First-principles data

[r2SCAN+rVV10] I-Cu2WS4 [I-42m]: unit cell volume = 294.3 Å³, number of atoms in the cell = 14, volume per atom = 21.02 Å³
[HSE] Hf2CoNiSi4 [Pm]: unit cell volume = 110.2 Å³, number of formula units Z = 1, volume per atom = 13.77 Å³
[PBE+D3(BJ)] AlB5Sb6 [#38]: unit cell volume (24 atoms) = 550.7 Å³, volume per atom = 22.95 Å³
[MS-PBEl] MgGa2S3Se [#1] (remark: doubtful: the cell isn't fully relaxed): unit cell volume = 167.0 Å³, number of formula units Z = 1
[optB88-vdW] MgC2 [P42/mnm]: unit cell volume (6 atoms) = 77.77 Å³
[r²SCAN] Ta3NbCo12 [#229]: unit cell volume = 373.7 Å³, number of formula units Z = 2
[GGA-PBEsol] Ge5SSe2Te2 [#107]: unit cell volume = 464.9 Å³, number of formula units Z = 2
[SevenNet-l3i5 (machine-learned potential)] MoCo2Au2 [P-3m1]: unit cell volume (Z = 1) = 74.57 Å³
[r2SCAN+rVV10] ZnCl2 [P42/mnm]: unit cell volume (Z = 2) = 123.7 Å³
[r2SCAN+rVV10] KGe2Si5Sb [#160]: unit cell volume (hexagonal axes) = 646.6 Å³, number of atoms in the cell = 27
[r²SCAN] Na4NbO4 [#121]: unit cell volume (18 atoms) = 294.5 Å³
[SevenNet-0 (machine-learned potential)] TiCu2Al [#194]: unit cell volume = 114.3 Å³, number of formula units Z = 2
[SevenNet-0 (machine-learned potential)] Pb2RuNbO6 [P4/mmm]: unit cell volume = 134.0 Å³, number of atoms in the cell = 10
[rVV10] Hf2ZrSe4Te2 [#156]: unit cell volume = 249.3 Å³, number of atoms in the cell = 9
[GGA-PBEsol] Sc2Mn2Al [#71]: unit cell volume (10 atoms) = 160.4 Å³
[GGA-PBEsol] rutile ZnF2 [#136]: unit cell volume = 69.63 Å³, number of formula units Z = 2
[r²SCAN] HgTi(BO3)2 [#148]: unit cell volume (hexagonal axes) = 312.9 Å³, number of atoms in the cell = 30
[optPBE-vdW] Ba3SrO4 [#38]: unit cell volume = 421.3 Å³, number of formula units Z = 2
[r2SCAN+U] Sr2MoO4 [#56]: unit cell volume = 405.4 Å³, number of formula units Z = 4
[MACE-MPA-0 (machine-learned potential)] Nb3O2N [#123]: unit cell volume (Z = 1) = 77.40 Å³, volume per atom = 12.90 Å³
[PBEsol+D3(BJ)] Zn4TeSeS2 [#111]: unit cell volume = 176.0 Å³, number of atoms in the cell = 8, volume per atom = 21.99 Å³
[GGA-PBEsol] CaCdSi [#129]: unit cell volume = 134.5 Å³, number of formula units Z = 2, volume per atom = 22.41 Å³
[r²SCAN] HfZr3 [#194]: unit cell volume = 185.4 Å³, number of formula units Z = 2
[r²SCAN] Sc4NbRu5 [#123]: unit cell volume (10 atoms) = 162.0 Å³
[r²SCAN] NiZnAs [P-42m]: unit cell volume = 175.6 Å³, number of atoms in the cell = 12, volume per atom = 14.63 Å³
[HSE] MgHgZnSe3 [#44]: unit cell volume (12 atoms) = 314.7 Å³, volume per atom = 26.23 Å³
[HSE12] Cr3Rh [Pm-3m]: unit cell volume = 47.35 Å³, number of formula units Z = 1
[r2SCAN+SOC] Ag2Al [#63]: unit cell volume = 196.9 Å³, number of formula units Z = 4
[r2SCAN+rVV10] K2PuCl6 [#12]: unit cell volume = 526.0 Å³, number of atoms in the cell = 18
[GGA-PBE] HfSnSiGeO8 [#8]: unit cell volume = 287.5 Å³, number of atoms in the cell = 24
[r2SCAN+rVV10] Ba3AsBr3 [#47]: unit cell volume = 287.1 Å³, number of atoms in the cell = 7
[GGA-PBEsol] Li2BaSrF6 [P4/mmm]: unit cell volume = 118.1 Å³, number of formula units Z = 1